BaSe2 (Cm) | r2SCAN+rVV10 shifted to the HSE06 gap | refractive index along the b axis at 589 nm: 2.35 | 589 nm refractive index for polarization 25° off the c-axis: 2.42 | principal refractive index at 589 nm (46° from a): 3.31
BaNa₂O₄Pb (I-42m) | r2SCAN | electron occupation of the 5p subshell per barium atom: 5.9 | occupied Ba 5p band center relative to the valence band maximum: -10.53 eV | electron occupation of the 6s subshell per lead atom: 1.0 | occupied Pb 6s band center relative to the valence band maximum: -5.98 eV | electron occupation of the 6p subshell per lead atom: 1.0 | occupied Pb 6p band center relative to the valence band maximum: -2.14 eV